Calculated properties

crystal, space group, functional, result
N2TeTh2, "I4/mmm, No. 139", r²SCAN shifted to the HSE06 gap + spin-orbit coupling, n(E ⊥ c) at 589 nm 3.28; refractive index n in the crystallographic c direction at λ = 589 nm 2.96
Cu6Se2Te, "C2/c, No. 15", r²SCAN shifted to the HSE06 gap, n at 589 nm along the indicatrix axis 15° from the crystallographic c axis 3.89; index of refraction at 589 nm along a principal axis tilted 16° from a 4.39; refractive index for 589 nm light polarised parallel to the b-axis 4.99
HgCdS2, Pmn21, r²SCAN+rVV10 shifted to the HSE06 gap, refractive index along the a axis at 589 nm 2.64; refractive index for 589 nm light polarised parallel to the b-axis 2.63; refractive index n in the crystallographic c direction at λ = 589 nm 2.68
Ba2Mg2Sb3, C2/m, r²SCAN+rVV10 shifted to the HSE06 gap, index of refraction at 589 nm along a principal axis tilted 58° from a 3.46; refractive index for 589 nm light polarised parallel to the b-axis 3.52; n at 589 nm along the indicatrix axis 22° from the crystallographic c axis 3.80
Cs4AgI3, Cmmm, r²SCAN+rVV10 shifted to the HSE06 gap, refractive index along the a axis at 589 nm 1.97; refractive index for 589 nm light polarised parallel to the b-axis 1.96; refractive index n in the crystallographic c direction at λ = 589 nm 2.03
Bi3GaSe6, "Cmc21, No. 36", r²SCAN+rVV10 shifted to the HSE06 gap, refractive index along the a axis at 589 nm 5.10; refractive index for 589 nm light polarised parallel to the b-axis 5.37; refractive index n in the crystallographic c direction at λ = 589 nm 4.91
HfPbS4Tl2, "C2/c, No. 15", r²SCAN+rVV10 shifted to the HSE06 gap, n at 589 nm along the indicatrix axis 38° from the crystallographic c axis 3.34; refractive index for 589 nm light polarised parallel to the b-axis 3.42; index of refraction at 589 nm along a principal axis tilted 18° from a 3.44
FeNb2O9Sr3, "P-1, No. 2", r²SCAN+U shifted to the HSE06 gap, index of refraction at 589 nm along a principal axis tilted 45° from a 2.23; index of refraction at 589 nm along a principal axis tilted 58° from a 2.46; n at 589 nm along the indicatrix axis 36° from the crystallographic c axis 2.86
Cr2Na3PdS6, "C2/m, No. 12", r²SCAN shifted to the HSE06 gap, "n (λ = 589 nm, E nearly ⊥ ab) 2.88; index of refraction at 589 nm along a principal axis tilted 5° from a 4.06; refractive index for 589 nm light polarised parallel to the b-axis 4.52"
CaClFeO2, "C2/m, No. 12", r²SCAN+U shifted to the HSE06 gap, "n (λ = 589 nm, E nearly ⊥ ab) 1.86; index of refraction at 589 nm along a principal axis tilted 13° from a 1.96; 589 nm refractive index along an indicatrix axis inclined at 12° to b 1.99"
Rb4PdP2Se8, P-1, r²SCAN+rVV10 shifted to the HSE06 gap, 589 nm refractive index along an indicatrix axis inclined at 38° to b 2.26; index of refraction at 589 nm along a principal axis tilted 38° from a 2.30; n at 589 nm along the indicatrix axis 45° from the crystallographic c axis 2.57
F6SnSrZn, "P312, No. 149", r²SCAN shifted to the HSE06 gap, n(E ⊥ c) at 589 nm 1.67; refractive index n in the crystallographic c direction at λ = 589 nm 1.65